DFT results

According to GGA-PBEsol, Ti6GaAs2 (space group P-62m) has a unit cell volume (Z = 1) of 141.6 Å³.

At the r²SCAN level, MnCoRhGe (space group F-43m, #216) shows a unit cell volume (16 atoms) of 204.6 Å³ and a volume per atom of 12.79 Å³.

At the r²SCAN+rVV10 level, Fr2TiTe3 (space group Cmcm) shows a unit cell volume of 1036 Å³ and a number of atoms in the cell of 24.

At the GGA-PBEsol level, Al2GaP2As (space group P3m1) shows a unit cell volume (Z = 1) of 127.0 Å³.

According to SevenNet-l3i5 (machine-learned potential), Sr2MoCdO6 (space group Fm-3m) has a unit cell volume (Z = 4) of 578.7 Å³.

At the r²SCAN level, MgZn3O4 (space group P-4m2) shows a unit cell volume of 94.69 Å³ and a number of atoms in the cell of 8.

At the rVV10 level, OsIrSe4 (space group P2/m, #10) shows a unit cell volume of 127.3 Å³ and a number of formula units Z of 1.

At the PET-OMAD-S (machine-learned potential) level, HfZrGe2 (space group Pm, #6) shows a unit cell volume of 72.44 Å³ and a number of formula units Z of 1.

At the r²SCAN level, SrCu (space group Pm-3m, #221) shows a unit cell volume (Z = 1) of 52.69 Å³.

According to r²SCAN, Ba3Er2O6 (space group R-3c, #167) has a unit cell volume (hexagonal axes, 66 atoms) of 1158 Å³.

At the r²SCAN+U level, Fe2VO4F2 (space group P42/mnm, #136) shows a unit cell volume of 189.9 Å³ and a number of formula units Z of 2.

At the r²SCAN level, GdIr5 (space group P6/mmm, #191) shows a unit cell volume (6 atoms) of 103.7 Å³.

At the SevenNet-l3i5 (machine-learned potential) level, CaAl2C2 (space group P-3m1) shows a unit cell volume of 66.18 Å³ and a number of atoms in the cell of 5.

At the r²SCAN+rVV10 level, CsAu2N (space group Fd-3m, #227) shows a unit cell volume of 818.9 Å³ and a number of formula units Z of 8.

At the HSE level, Na2Li2ZrO4 (space group C2/m, #12) shows a unit cell volume of 217.5 Å³, a number of formula units Z of 2 and a volume per atom of 12.08 Å³.

According to r²SCAN+rVV10, NaErS2 (space group I41/amd, #141) has a unit cell volume of 340.5 Å³, a number of atoms in the cell of 16 and a volume per atom of 21.28 Å³.

At the HISS level, WCo (space group Pmma, #51) shows a unit cell volume (4 atoms) of 50.01 Å³.

According to GFN1-xTB (tight binding), R8 Si has a unit cell volume (hexagonal axes, 24 atoms) of 477.3 Å³.

At the rVV10 level, WSeTe (space group Cm, #8) shows a unit cell volume (24 atoms) of 577.0 Å³ and a volume per atom of 24.04 Å³.

At the GGA-PBEsol level, RuSbP (space group Pmn21, #31) shows a unit cell volume (6 atoms) of 105.2 Å³.

At the PW91 level, CdZn3O4 (space group Cm) shows a unit cell volume (16 atoms) of 214.9 Å³.

At the r²SCAN level, Ra3Y4O9 (space group R32) shows a unit cell volume (hexagonal axes) of 841.0 Å³ and a number of atoms in the cell of 48.

At the r²SCAN level, Sc5PAs4 (space group Immm) shows a unit cell volume of 404.9 Å³ and a number of atoms in the cell of 20.

According to r²SCAN, Pt4AgZn8 (space group Pmm2) has a unit cell volume (Z = 1) of 193.2 Å³.

At the r²SCAN+U level, MnVP2O7 (space group C2, #5) shows a unit cell volume of 249.7 Å³, a number of formula units Z of 2 and a volume per atom of 11.35 Å³.

According to r²SCAN+rVV10, GeO (space group Pmn21) has a unit cell volume of 61.30 Å³, a number of atoms in the cell of 4 and a volume per atom of 15.33 Å³.

At the r²SCAN level, Tl2PbHfSe4 (space group C2/c, #15) shows a unit cell volume of 917.1 Å³, a number of atoms in the cell of 32 and a volume per atom of 28.66 Å³.

According to LAK, Ruddlesden-Popper Ba2ZrS4 has a unit cell volume of 402.8 Å³, a number of formula units Z of 2 and a volume per atom of 28.77 Å³.

According to r²SCAN, AuAlWO6 (space group P21/c, #14) has a unit cell volume (Z = 4) of 429.5 Å³.

According to HSEsol, In5As3S3 (space group Pmm2, #25) has a unit cell volume (11 atoms) of 305.8 Å³.

At the HSE level, In6CN2 (space group C2/m, #12) shows a unit cell volume of 309.7 Å³, a number of formula units Z of 2 and a volume per atom of 17.20 Å³.

At the r²SCAN level, NiCu2H (space group P4/nmm, #129) shows a unit cell volume (8 atoms) of 70.64 Å³.